Calculated properties

NiAs-type ScTe, sheared by +1.5% between the [1-100] and [11-20] axes; MS2; average DOS within approximately ±0.2 eV of the Fermi level 0.765 states/eV per atom
RbKSrCr2O8 (R3m), +4.5% isotropic strain within the (0001) plane; r2SCAN (remark: doubtful); reciprocal of the direction-averaged inverse hole effective mass 3.550 m₀
NiInO3 (Pnma); r2SCAN+U; calculated band-gap energy 0.00 eV
Cd2P3Cl (C2/c); r2SCAN; elastic stiffness constant C44 26.7 GPa; elastic stiffness constant C55 22.7 GPa; elastic stiffness constant C66 32.9 GPa; elastic stiffness constant C15 -6.2 GPa; elastic stiffness constant C25 -5.3 GPa; elastic stiffness constant C35 -6.7 GPa
CuInTiS3 (P21/m); r2SCAN; hole effective mass at 9° from the a axis 0.39 m₀; valence-band hole effective mass at an angle of 9° to the reciprocal axis c* 0.70 m₀; b-axis hole effective mass 1.3 m₀
SrRh4As12 (Im-3); r2SCAN; intensity reflection coefficient at 450 nm 52 %; intensity reflection coefficient at 550 nm 49 %; intensity reflection coefficient at 633 nm 46 %; intensity reflection coefficient at 650 nm 45 %
ordered ScSe0.25S0.75 (Pm-3m); r2SCAN; interband ε_2 at 0.5 eV 4.8; interband ε_2 at 0.75 eV 2.1; interband ε_2 at 1 eV 1.7; interband ε_2 at 1.25 eV 1.5; interband ε_2 at 1.5 eV 1.5; interband ε_2 at 2 eV 1.8
Ag2AuGeSe4 (I-4); r2SCAN+rVV10; bare intraband plasma frequency ħω_p 2.56 eV; smallest eigenvalue of the unscreened plasma frequency tensor 2.45 eV; ħω of the lowest plasmon 14.20 eV; solar absorptance at zero transmittance 70 %; T_lum (film thickness 10 nm) 65 %; hyperbolic bandwidth 0.00 eV
La3Rh2Zn4 (C2/m); r2SCAN; bulk modulus B 68 GPa
CaCd2F6 (P42/mnm); r2SCAN; hull distance 60 meV/atom; E_coh 4.07 eV atom⁻¹; density 4.52 g/cm^3
NaAlTe2 (Pmc2_1); HSE06; calculated band-gap energy 1.97 eV
alpha-quartz SiO2 (P3221), C on Si's site next to interstitial Na; HSE06 (remark: the host may rearrange around C_Si–Na_i(-1); C_Si–Na_i can rearrange into a lower defect; the host may rearrange around Na_i(-1)); pair binding energy (positive means attraction) for C_Si⁰ + Na_i⁻¹ ⇌ (C_Si-Na_i)⁻¹ 1.95 eV
Zn0.4375Cd0.5625Se0.75Te0.25/InP heterostructure, strained to InP (110); HSE06 + SOC; E_v(Zn0.4375Cd0.5625Se0.75Te0.25) - E_v(InP) -0.001 eV; calculated E_g(Zn0.4375Cd0.5625Se0.75Te0.25) 1.419 eV; calculated E_g(InP) 1.384 eV
Li3PTe4 (P-43m); r2SCAN; enthalpy of formation -0.57 eV atom⁻¹
Nb4Ni (Fmmm); SevenNet-0 (machine-learned potential) (remark: without LO-TO splitting); top zone-centre optical mode 186 cm⁻¹
Pb(111)/rock salt-type HfN(001) interface; r2SCAN+rVV10; interfacial cleavage energy 1.51 J/m^2; adhesion work (no more than twice the surface energy of the metal) 0.93 J/m^2; contact angle (CA) 0 °; separation between the metal and substrate slabs 2.96 Å